Computed values

InAlSeS<sub>2</sub> (Cmc2<sub>1</sub>), valence-band holes | r2SCAN + spin-orbit coupling | Seebeck coefficient at 300 K (doping 1e+18 per cm³): 620 μV/K | Seebeck coefficient at 300 K (doping 1e+19 per cm³): 422 μV/K | Seebeck coefficient at 300 K (doping 1e+20 per cm³): 234 μV/K | Seebeck coefficient at 300 K (doping 1e+21 per cm³): 86 μV/K
Mg<sub>5</sub>CdS<sub>2</sub>Se<sub>2</sub>Te<sub>2</sub> (P1) | HSE06 | lowest optical phonon at the zone centre (negative if imaginary): 48.75 cm⁻¹
KLaO<sub>2</sub> (P6<sub>3</sub>/mmc) | SevenNet-l3i5 (machine-learned potential) | energy of formation: -2.67 eV/atom
CdHg<sub>2</sub>ZnTe<sub>4</sub> (I-4), biaxially strained by -0.8% in the (001) plane | SOGGA | energy relative to the unstrained cell: 0.654 meV/atom | mean in-plane stress, positive in tension: -0.365 GPa
P-4m2 AlGaAs2(100) [zincblende (110)] on P-4m2 AlInP2(112) [zincblende (110)], fit 3 | r2SCAN+rVV10 (remark: not checked against measurements) | valence offset (film less substrate): 0.37 eV | conduction offset (film less substrate): -0.06 eV
Ba2CaH6 (P-3m1) | r²SCAN | hole mass (in the ab plane): 0.73 m_e | hole mass (along c): 0.28 m_e
Ti<sub>6</sub>NiRh (I4/mmm) | r²SCAN | electrons per atom (filled shells, Ti 3d): 2.9 | band centre from the Fermi level (filled shells, Ti 3d): -1.38 eV | electrons per atom (filled shells, Ni 3d): 8.8 | band centre from the Fermi level (filled shells, Ni 3d): -2.28 eV | electrons per atom (filled shells, Rh 4d): 8.3 | band centre from the Fermi level (filled shells, Rh 4d): -3.54 eV
pyrochlore KOs<sub>2</sub>O<sub>6</sub> | BEEF-vdW | energy of formation: -1.18 eV/atom
Zn<sub>2</sub>P<sub>2</sub>S<sub>6</sub> (C2/m) | r2SCAN+rVV10 | volume: 19.8 Å³/atom
C<sub>9</sub>H<sub>15</sub>NO<sub>7</sub> (Cc) | r2SCAN+rVV10 | electrons per atom (filled shells, N 2p): 3.6 | band centre from the valence band top (filled shells, N 2p): -7.45 eV
C<sub>16</sub>H<sub>19</sub>OP (Pc) | r2SCAN+rVV10 | mean Bader basin volume (C): 11.3 Å³ | mean Bader basin volume (H): 6.6 Å³ | mean Bader basin volume (P): 5.0 Å³ | mean Bader basin volume (O): 19.2 Å³
LaCr(PO4)2 (P-3) | HSE06 | computed band gap: 5.40 eV
elpasolite Cs<sub>2</sub>KGaF<sub>6</sub> | r²SCAN | electrons per atom (filled shells, Cs 5p): 5.9 | band centre from the valence band top (filled shells, Cs 5p): -4.31 eV | electrons per atom (filled shells, K 3p): 6.0 | band centre from the valence band top (filled shells, K 3p): -9.41 eV | electrons per atom (filled shells, Ga 4s): 0.4 | band centre from the valence band top (filled shells, Ga 4s): -4.12 eV
YAlSe<sub>3</sub> (Pm) | AMSET (on r2SCAN's bands) | mobility of electrons in the photodiode: 14.6 cm²/(V s) | mobility of holes in the photodiode: 5.3 cm²/(V s)
Ba2Ti5O9 (P4/mmm) | G0W0@r2SCAN | narrowing of the bands at the Fermi level by G0W0 from r2SCAN: -1 % | occupied bandwidth by G0W0 from r2SCAN: 7.75 eV | quasiparticle weight Z at the Fermi level by G0W0 from r2SCAN: 0.584
Cs2Au2SeS (Amm2) | HSE06 | computed band gap: 2.66 eV
Nb2CrB6 (P6/mmm) | MACE-MPA-0 (machine-learned potential) | volume: 8.9 Å³/atom
beta-BiFeO<sub>3</sub> | HSE06 | computed band gap: 2.93 eV
ScAgSe<sub>2</sub> (P-3m1), +2.25% biaxial strain parallel to (10-10), zero out-of-plane strain | HSE06 | computed smallest direct gap: 2.418 eV | hole mass (harmonic mean over directions): 0.317 m_e | energy relative to the unstrained cell: 9.217 meV/atom | mean in-plane stress, positive in tension: 2.921 GPa
KCuO (I4/mmm), electrons | r2SCAN + spin-orbit coupling | Seebeck coefficient at 300 K (doping 1e+18 per cm³): -522 μV/K | Seebeck coefficient at 300 K (doping 1e+19 per cm³): -329 μV/K | Seebeck coefficient at 300 K (doping 1e+20 per cm³): -161 μV/K | Seebeck coefficient at 300 K (doping 1e+21 per cm³): -40 μV/K
Cu2AsSe3 (Fdd2) | r²SCAN | volume: 22.2 Å³/atom
CsTmZnTe<sub>3</sub> (Cmcm) | r2SCAN and r2SCAN+rVV10 | highest polar longitudinal frequency: 200 cm-1
BiScO<sub>3</sub>(010)/tetragonal BaTiO<sub>3</sub>(110) | r2SCAN+rVV10 with HSE06 band edges | valence offset (film less substrate): 0.0851 eV | conduction offset (film less substrate): 0.387 eV
Pd4Ga3Ge (R3) | r²SCAN | computed band gap: 0.00 eV